DFT results

## calcite-type iron carbonate
DFT-HSE06 results
remark: in its own antiferromagnetic order
magnetic moment: 0.00 μB per formula unit

## lanthanum chromium molybdenum oxide La2CrMoO8 (C2)
AM05 results
remark: another spin order may be lower
total magnetic moment: 2.00 μB/formula unit

## Ba3WO6 (tribarium tungstate) (Fm-3m)
DFT-r2SCAN results
magnetic moment per formula unit: 0.00 μB

## lanthanum copper iodide La2Cu2I (P6_3/mmc)
DFT-PBE results
magnetic moment per formula unit: 0.00 μB

## indium rhodium oxide In2Rh2O7 (Fd-3m)
DFT-r2SCAN results
net moment: 2.00 μB per formula unit

## Co2Pt7 (Fmmm)
DFT-HSE06 results
magnetic moment: 6.04 μB/formula unit

## W2Be2SiC4 (R-3m)
DFT-HSE06 results
net magnetic moment: 0.00 μB/formula unit

## silver lead nickel oxide Ag2Pb2Ni3O6 (P-31m)
DFT-r2SCAN results
total magnetic moment: 0.00 μB/formula unit